r2SCAN meta-GGA predicts that cubic LaCu4In (F-43m) has a volume of the conventional unit cell of 399.1 Å³ and a number of atoms in the cell of 24.

r2SCAN meta-GGA predicts that trigonal W2TiCuAl8 (P312) has a volume of the conventional unit cell of 180.6 Å³ and a number of formula units Z of 1.

r2SCAN meta-GGA gives cubic FeCo (Pm-3m) a volume of the conventional unit cell of 22.84 Å³ and a number of atoms in the cell of 2.

HSE06+D3(BJ) gives TiZrSSe3 (P3m1) a volume of the conventional unit cell of 130.2 Å³ and a number of atoms in the cell of 6.

PBE+D3(BJ) gives monoclinic In3GaSe4 (Cm) a volume of the conventional unit cell of 449.5 Å³, a number of formula units Z of 2 and a volume per atom of 28.09 Å³.

GGA-PBEsol predicts that tetragonal TaNbMo6 (P4/mmm) has a volume of the conventional unit cell of 129.6 Å³ and a number of formula units Z of 1.

GGA-PBE gives Ti4W3Os5Si6 (C2) a volume of the conventional unit cell of 522.0 Å³ and a number of formula units Z of 2.

r2SCAN meta-GGA predicts that AcPtInSn2 (Imm2) has a volume of the conventional unit cell (Z = 2) of 262.9 Å³.

GGA-PBEsol gives tetragonal Ba4H4At3Cl (I4mm) a volume of the conventional unit cell of 673.5 Å³ and a number of formula units Z of 2.

BEEF-vdW gives hexagonal Hf4AgN2S (P-6m2) a volume of the conventional unit cell (Z = 1) of 123.3 Å³.

PET-OMAD-S (machine-learned potential) predicts that α-tin has a volume of the conventional unit cell of 278.3 Å³, a number of atoms in the cell of 8 and a volume per atom of 34.79 Å³.

GGA-PBEsol predicts that tetragonal HfRuWN3 (I4mm) has a volume of the conventional unit cell of 128.8 Å³ and a number of formula units Z of 2.

r2SCAN meta-GGA gives In3SbAs2 (I-4m2) a volume of the conventional unit cell of 368.1 Å³ and a number of formula units Z of 2.

r2SCAN+U gives monoclinic YCrSiO5 (C2/c) a volume of the conventional unit cell of 357.8 Å³ and a number of atoms in the cell of 32.

GGA-PBE gives monoclinic SnSi2O6 (C2/c) a volume of the conventional unit cell (36 atoms) of 453.8 Å³ and a volume per atom of 12.60 Å³.

vdW-DF-cx predicts that tetragonal La3GaO (P4/mmm) has a volume of the conventional unit cell (5 atoms) of 119.5 Å³ and a volume per atom of 23.89 Å³.